DFT results

With BLYP, we obtain for ordered Ta0.5Nb0.5Mo4 (P-1, triclinic) (remark: doubtful: it includes the strain energy of another functional's geometry) an energy of mixing from TaMo4 and NbMo4 in the I4/m structure of 0.087 meV/atom.